* HgBr₂ [Cmc2₁]: LDA (remark: doubtful: it relaxed to a cell whose proportions differ from the given one's by over 8%) cell volume V (12 atoms) 335.4 Å³